Computed values

LiCdF3 (P6_322) / r²SCAN with spin–orbit coupling / r2SCAN gap with the coupling 4.57 eV
Fr2NaVCl6 (Fm-3m) / hybrid DFT (HSE06) / sizes of the largest moments within atomic spheres (V) 1.76 μB
LiEuYS3 (C2/m) / DFT (r2SCAN) / nearest neighbours (Li–S) 2.47 Å / nearest neighbours (Y–S) 2.71 Å / nearest neighbours (Eu–S) 2.94 Å
TlUBr5 (C2/c) / hybrid DFT (HSE06) / calculated least direct gap 3.13 eV
ZnSnHg4S2Se4 (Cm) / PET-OMat-S (machine-learned potential) (remark: without LO-TO splitting) / highest zone-center phonon frequency 273 cm-1
V6CoPt (Pm-3) / DFT (r2SCAN) / nearest neighbours (V–V) 2.30 Å / nearest neighbours (V–Co) 2.62 Å / nearest neighbours (V–Pt) 2.65 Å
Na2Zn3SnP4 (Cm) / DFT (r2SCAN) / formation energy -0.4 eV/atom
1T-PtS2 (P-3m1), Zr substituting for Pt, 1 in 9 / hybrid DFT (HSE06) / calculated widest gap near the Fermi level 1.359 eV / calculated gap between filled and empty levels 1.359 eV; vs observed: undoped PtS2 (P-3m1): band gap 0.95 eV
cubic perovskite CsHgCl3 / r²SCAN+rVV10 / formation energy -1.5 eV/atom
Ga4AlAs3Sb2 (R3m) / DFT (PBEsol) / lowest optical phonon at the zone centre (negative if imaginary) 35.98 cm⁻¹
Y5Co2 (C2/c) / DFT (r2SCAN) / states at the Fermi level 0.94 per eV per atom
BaCu2Si (Pmmn), at the lattice parameters of BaNi2Si / r²SCAN+rVV10 / density of states within about 0.2 eV of the Fermi level 0.341 states/eV per atom